{"formula": "La2NiPtGe4", "sg": "C2/m", "case": "2 + 2 superlattice", "xc": "SevenNet-l3i5 (machine-learned potential)", "volume per atom [Å³/atom]": 20.6}
{"formula": "(110)-oriented TaPtAl surface", "sg": "#216", "case": "terminated by TaPtAl over TaPtAl", "xc": "r2SCAN", "mean tensile surface stress (τ11 + τ22)/2 [N/m]": 0.6}
{"formula": "La0.75Y0.25VO3", "sg": "#14", "case": "random substitutional alloy", "xc": "HSE06", "theoretical Eg [eV]": 2.61}
{"formula": "K2ZnI4", "sg": "P21", "xc": "r²SCAN+rVV10", "bulk modulus K [GPa]": 12}
{"formula": "SnV2O6", "sg": "#12", "xc": "r2SCAN", "elastic tensor component C11 [GPa]": 240, "elastic tensor component C12 [GPa]": 150, "elastic tensor component C13 [GPa]": 121, "elastic tensor component C22 [GPa]": 415, "elastic tensor component C23 [GPa]": 106, "elastic tensor component C33 [GPa]": 286}
{"formula": "Ca2LuSbO6", "sg": "#12", "xc": "r2SCAN", "median energy of optical transitions [eV]": 9.497}
{"formula": "Rb3CeSm3Se8", "sg": "#166", "xc": "r²SCAN+rVV10 shifted to the HSE06 gap", "remark": "4f levels left out", "theoretical optical absorption onset relative to Eg [eV]": 0.35, "lowest photon energy with direct absorption coefficient α_dir ≥ 10 μm⁻¹ [eV]": 2.60, "589 nm absorption coefficient due to k-conserving transitions [per μm]": 0.081, "limiting efficiency of a 0.5-micrometre-thick solar cell based on the direct absorption spectrum [%]": 14.7}
{"formula": "CdTe(110) (F-43m) on a Na2O(110) (Fm-3m) substrate", "xc": "r²SCAN+rVV10", "separation work [J/m^2]": 0.646, "closest atomic contact across the interface [Å]": 2.17, "interfacial dipole energy [eV]": 1.80}
{"formula": "wurtzite aluminum nitride", "sg": "#186", "case": "Sc–Si complex (Sc(Al)–Si(Al))", "xc": "PBE0", "binding energy of the complex for Sc(Al)⁰ + Si(Al)¹⁺ → (Sc(Al)-Si(Al))¹⁺ (positive = bound) [eV]": 0.09, "binding energy of the complex for Sc(Al)⁰ + Si(Al)¹⁻ → (Sc(Al)-Si(Al))¹⁻ (positive = bound) [eV]": 0.73}
{"formula": "LiCuAl2Se4", "sg": "P2221", "case": "(101) surface", "xc": "band alignment (HSE06, as a correction to r²SCAN+rVV10)", "remark": "from the mean of two faces 0.9 eV apart", "minimum HSE06 band-edge margin of the lowest-energy surface for straddling the water redox potentials at neutral pH [eV]": 0.63}
{"formula": "MgMn3SeSTe2", "sg": "#6", "case": "lattice parameters set to MgCd3SeSTe2 values", "xc": "HSEsol", "highest spin magnetic moment among all atomic sites [μ_B]": 4.562}
{"formula": "Ga3B2NP4", "sg": "#160", "xc": "MACE-MPA-0 (machine-learned potential)", "remark": "without LO-TO splitting", "highest optical phonon frequency at Γ [cm⁻¹]": 520}
{"formula": "Cr3Au", "sg": "#65", "xc": "PBEsol", "remark": "not the ground state; doubtful", "minimum optical phonon frequency ω_min at the Γ point (imaginary modes negative) [cm⁻¹]": -52.95}
{"formula": "NaMgCrCl6", "sg": "#163", "xc": "r²SCAN+U", "volume per atom [Å³/atom]": 23.1}
{"formula": "aluminum arsenide", "sg": "#129", "xc": "HSE06", "theoretical lowest direct band-gap energy E_dir [eV]": 0.716, "experimental value": "AlAs (zincblende, F-43m): smallest direct gap 3.03 eV (300 K, excitonic gap, photoluminescence)"}
{"formula": "ZnGaSnSb3", "sg": "#44", "xc": "r²SCAN with spin–orbit coupling", "remark": "The undoped crystal's own electrons and holes change the coefficient by 10 μV/K or more up to 10¹⁹ per cm³ at 300 K, up to 10²⁰ at 600 K and up to 10²⁰ at 900 K, and the second set's often at heavier doping and lower temperature too. Those values, of which some even have their sign reversed, hang on the gap, and on giving electrons and holes the same relaxation time. r2SCAN can close a real gap", "Seebeck coefficient Sc of the undoped material at 300 K [μV K⁻¹]": -34, "Seebeck coefficient Sc of the undoped material at 600 K [μV K⁻¹]": -76, "Seebeck coefficient Sc of the undoped material at 900 K [μV K⁻¹]": -70}
{"formula": "FeCo2Ni", "sg": "I-4m2", "xc": "r2SCAN", "electronic DOS at the Fermi energy [per eV per atom]": 0.67}
{"formula": "manganese(II) orthosilicate", "sg": "#62", "xc": "revTPSS", "Mn spin magnetic moment ms [μ_B]": 4.14, "experimental value": "ordered moment 5 μB (orthorhombic, for Mn, 4.2 K)"}
{"formula": "Sr2Rh3IrSn4", "sg": "#115", "xc": "r2SCAN", "Rh 4d orbital occupancy per atom": 8.6, "occupied Rh 4d band center relative to the Fermi level [eV]": -2.36, "Ir 5d orbital occupancy per atom": 8.3, "occupied Ir 5d band center relative to the Fermi level [eV]": -2.58, "Sn 5s orbital occupancy per atom": 1.4, "occupied Sn 5s band center relative to the Fermi level [eV]": -7.87}
{"formula": "BaSiAs2", "sg": "#122", "case": "temperature: 300", "xc": "r²SCAN+rVV10", "r2SCAN-BTE phonon thermal conductivity at 300 K, maximised over all directions [W/mK]": 2.06, "direction-averaged phonon thermal conductivity of the isotopically pure crystal at 300 K from the Boltzmann transport equation with r2SCAN [W/mK]": 1.75, "4-phonon to total scattering rate ratio for heat-carrying modes (phonon BTE, r2SCAN, 300 K) [%]": 10.4, "mean free path above which phonons carry half of the heat at 300 K (Boltzmann transport, r²SCAN) [nm]": 11.7, "lattice contribution to the thermal conductivity along a at 300 K (Boltzmann transport, r2SCAN functional) [W/mK]": 2.06, "r2SCAN lattice thermal conductivity κL in the b direction at 300 K from the phonon Boltzmann equation [W/mK]": 2.06}
{"formula": "W2CrIr9", "sg": "#123", "xc": "r²SCAN with spin–orbit coupling", "orbital magnetic moment of tungsten with spins along c [μ_B]": -0.029, "orbital magnetic moment of chromium with spins along c [μ_B]": 0.100, "orbital magnetic moment of tungsten with spins along the a axis [μ_B]": -0.020, "orbital magnetic moment of chromium with spins along the a axis [μ_B]": 0.062}
{"formula": "Cs4RhO5", "sg": "#79", "xc": "r2SCAN", "formation energy relative to the convex hull [meV per atom]": 26, "atomisation energy per atom [eV per atom]": 3.44, "theoretical density [g cm⁻³]": 5.17}
{"formula": "stannite-type CuZn2InSe4", "xc": "HSE06", "theoretical Eg [eV]": 1.44}
{"formula": "CsB3O3F2(OH)2", "sg": "P21/c", "xc": "r2SCAN", "E_f [eV per atom]": -2.40}
{"formula": "MgThBr6", "sg": "#12", "xc": "PET-MAD-S 1.6+D3(BJ) (machine-learned potential)", "minimum optical phonon frequency ω_min at the Γ point (imaginary modes negative) [cm⁻¹]": 39.01}
{"formula": "Pb4SSe2Te", "sg": "#115", "xc": "MACE-MPA-0+D3(BJ) (machine-learned potential)", "remark": "doubtful: it relaxed to a cell whose proportions differ from the given one's by over 8%", "E_f [eV per atom]": -0.27}
{"formula": "Cs2TiF6", "sg": "P-3m1", "xc": "r2SCAN", "bulk modulus K [GPa]": 26}
{"formula": "SnTaNbO6", "sg": "#8", "xc": "r2SCAN", "max. electronic part of the linear EO coefficient r [pm/V]": 0.87}
{"formula": "Mg6ZnAl2", "sg": "P-62m", "xc": "r2SCAN", "ε2^inter(0.5 eV)": 85, "ε2^inter(0.75 eV)": 57, "ε2^inter(1 eV)": 50, "ε2^inter(1.25 eV)": 63, "ε2^inter(1.5 eV)": 52, "ε2^inter(2 eV)": 23}
{"formula": "CeRhSe3", "sg": "#62", "xc": "r2SCAN", "formation energy relative to the convex hull [meV per atom]": 0.0, "atomisation energy per atom [eV per atom]": 4.77, "theoretical density [g cm⁻³]": 7.28}
{"formula": "amorphous GeO2", "case": "O vacancy, mean over sites, Fermi level at the valence band's top, against O2 molecules", "xc": "HSE06", "remark": "this method failed its lab check; a learned potential made the glass", "formation energy of the +2 charge state [eV]": -2.32, "formation energy of the +1 charge state [eV]": 0.60, "formation energy of the 0 charge state [eV]": 2.85, "formation energy of the -1 charge state [eV]": 8.25, "formation energy of the -2 charge state [eV]": 13.00}
{"formula": "Tl2SbBr5", "sg": "#5", "xc": "r²SCAN+rVV10", "me* along b [m_e]": 0.13, "me* at 2° from c [m_e]": 7.2}